DFT results

| Crystal | Symmetry | Method | Result |
|---|---|---|---|
| mercury sulfide | P3m1 | GGA-PBEsol | unit-cell volume (28 atoms) 710.3 Å³ |
| LiCe$_2$TiO$_6$ | P2$_1$/c | r²SCAN+U | unit-cell volume 236.8 Å³; number of formula units Z 2 |